* Ca₂Pd₃AuIn₂ (space group #156): r2SCAN mean Bader basin volume (Ca) 13.4 Å³, mean Bader basin volume (Pd) 23.2 Å³, mean Bader basin volume (Au) 27.2 Å³, mean Bader basin volume (In) 21.9 Å³
* Hf₂TiN (space group #71): PET-OMat-S (machine-learned potential) (remark: without LO-TO splitting) highest zone-center phonon 614 cm-1